When PtCuAl₆ in #123 is calculated with HSE, the density of states within about 0.2 eV of the Fermi energy is 0.331 states/eV per atom.

When CoNiCl6 in P-31m is calculated with vdW-DF-cx, the density of states within about 0.2 eV of the Fermi energy is 0.477 states/eV per atom, the spin polarisation of the electronic states near the Fermi level is 94.68 % and the maximum local spin moment is 0.749 Bohr magnetons.

When ordered In₁.₅Al₀.₅NAs in #25 is calculated with OFR2, the density of states within about 0.2 eV of the Fermi energy is 0.166 states/eV per atom.

When Mo₂Si₃C₅ in #160 (+2% (0001) biaxial strain) is calculated with GGA-PBEsol, the density of states within about 0.2 eV of the Fermi energy is 0.345 states/eV per atom, the strain energy is 11.76 meV per atom and the average in-plane normal stress (+ tensile, − compressive) is 8.172 GPa.

We ran SOGGA11 on Fe6ZnSi in P4/mmm and found that its density of states within about 0.2 eV of the Fermi energy is 0.925 states/eV per atom, its spin polarisation of the electronic states near the Fermi level is -33.07 % and its maximum local spin moment is 2.499 Bohr magnetons.

We ran HISS on Fe3Se in Cmcm and found that its density of states within about 0.2 eV of the Fermi energy is 0.138 states/eV per atom, its spin polarisation of the electronic states near the Fermi level is 0.72 % and its maximum local spin moment is 3.502 Bohr magnetons.

We ran HSE12s on AgZn₅ in #123 and found that its density of states within about 0.2 eV of the Fermi energy is 0.233 states/eV per atom and its ΔE (vs. P6̄2m phase) is 47.70 meV per atom.

When Hf₄GaGeB₂ in #187 (at the lattice parameters of Hf₄GaGeC₂) is calculated with r²SCAN, the density of states within about 0.2 eV of the Fermi energy is 0.444 states/eV per atom, the Hill shear modulus is 93.14 GPa, the E_VRH is 235.6 GPa, the C11 is 281.3 GPa, the C12 is 110.3 GPa and the C13 is 113.5 GPa.

We ran rev-vdW-DF2 on yttrium platinum borocarbide in #139 and found that its density of states within about 0.2 eV of the Fermi energy is 0.356 states/eV per atom.

When AsTe in #225 is calculated with LDA, the density of states within about 0.2 eV of the Fermi energy is 0.494 states/eV per atom and the ⟨v_F⟩ is 15.78 10⁵ m/s.

When HfRuRhGa in F-43m (+3% biaxial strain in the (001) plane) is calculated with HSE, the density of states within about 0.2 eV of the Fermi energy is 0.064 states/eV per atom, the strain energy is 32.76 meV per atom and the average in-plane normal stress (+ tensile, − compressive) is 11.26 GPa.

We ran HSE on HfPtIn₅ in #123 and found that its density of states within about 0.2 eV of the Fermi energy is 0.338 states/eV per atom.

We ran r2SCAN+rVV10 on ScCo₄Zn in #216 and found that its density of states within about 0.2 eV of the Fermi energy is 0.972 states/eV per atom, its spin polarisation of the electronic states near the Fermi level is -55.32 % and its maximum local spin moment is 1.728 Bohr magnetons.

We ran HSE on ZrWGe in P4/nmm and found that its density of states within about 0.2 eV of the Fermi energy is 0.464 states/eV per atom.

We ran rev-vdW-DF2 on Al4N2PSb in Cm and found that its density of states within about 0.2 eV of the Fermi energy is 0.219 states/eV per atom.

We ran GGA-PBEsol on Co₂NiPt₃ in #156 and found that its density of states within about 0.2 eV of the Fermi energy is 1.145 states/eV per atom, its spin polarisation of the electronic states near the Fermi level is -64.29 %, its maximum local spin moment is 1.949 Bohr magnetons and its orbital contribution to the magnetic moment of the most magnetic element is 0.086 Bohr magnetons.

When Y₃InN in #221 is calculated with GGA-PBEsol, the density of states within about 0.2 eV of the Fermi energy is 0.379 states/eV per atom, the Hill shear modulus is 70.08 GPa, the E_VRH is 168.5 GPa, the C11 is 193.6 GPa, the C12 is 44.71 GPa and the C44 is 67.30 GPa.

We ran GGA-PBEsol on the (112̄0) facet of V₄ZnC₂S in #187 (slab thickness = 7.5 Å) and found that its density of states within about 0.2 eV of the Fermi energy is 0.886 states/eV per atom.

We ran vdW-DF-cx on LaAuO₃ in #221 and found that its density of states within about 0.2 eV of the Fermi energy is 0.152 states/eV per atom, its Hill shear modulus is 37.90 GPa, its E_VRH is 105.5 GPa, its C11 is 308.0 GPa, its C12 is 91.53 GPa and its C44 is 15.31 GPa.

We ran GGA-PBEsol on ordered Mo₀.₇₅W₀.₂₅N in #187 (uniaxially strained by -0.8% along [112̄0]) and found that its density of states within about 0.2 eV of the Fermi energy is 0.514 states/eV per atom, its strain energy is 1.080 meV per atom and its applied uniaxial stress (σ > 0 for tension) is -4.564 GPa.

We ran HSE on Nb₃Au in #129 (at the lattice parameters of Nb₃Cu) and found that its density of states within about 0.2 eV of the Fermi energy is 0.652 states/eV per atom.

When beta-TiIr in #221 is calculated with v2-sregTM, the density of states within about 0.2 eV of the Fermi energy is 1.727 states/eV per atom.

We ran mBEEF on HfMoS₃Te in #156 and found that its density of states within about 0.2 eV of the Fermi energy is 0.538 states/eV per atom.

We ran r2SCAN+rVV10 on NaAu₅Zn in #119 (remark: doubtful: the k-mesh, or the interpolation on it, may be too coarse) and found that its density of states within about 0.2 eV of the Fermi energy is 0.193 states/eV per atom.

When Co₃In₂B₂ in #65 is calculated with LDA, the density of states within about 0.2 eV of the Fermi energy is 0.693 states/eV per atom and the maximum local spin moment is 0.000 Bohr magnetons.

When the (112̄0) facet of PtPd₅ in #187 (slab thickness = 5.4 Å) is calculated with GGA-PBEsol, the density of states within about 0.2 eV of the Fermi energy is 2.178 states/eV per atom.

We ran HSE on La₂Li₃AlSn₄ in #115 (at the lattice parameters of La₂Ag₃AlSn₄) and found that its density of states within about 0.2 eV of the Fermi energy is 0.102 states/eV per atom.

When Ta3Ti3CN2 in P3m1 is calculated with r2SCAN+SOC, the density of states within about 0.2 eV of the Fermi energy is 0.454 states/eV per atom.

When AgCu₂Bi₄ in #166 (6 GPa) is calculated with r²SCAN, the density of states within about 0.2 eV of the Fermi energy is 0.416 states/eV per atom.

We ran mBEEF on KAsTe₃ in #71 and found that its density of states within about 0.2 eV of the Fermi energy is 0.439 states/eV per atom.

When W₂RuCo₅ in #38 (uniaxially strained by -1.5% along [010]) is calculated with GGA-PBEsol, the density of states within about 0.2 eV of the Fermi energy is 0.881 states/eV per atom, the strain energy is 3.850 meV per atom and the applied uniaxial stress (σ > 0 for tension) is -7.153 GPa.

We ran GGA-PBEsol on TaMoGa in #107 and found that its density of states within about 0.2 eV of the Fermi energy is 0.375 states/eV per atom, its ⟨v_F⟩ is 3.711 10⁵ m/s, its Hill shear modulus is 102.5 GPa, its E_VRH is 263.4 GPa, its C11 is 312.8 GPa and its C12 is 158.1 GPa.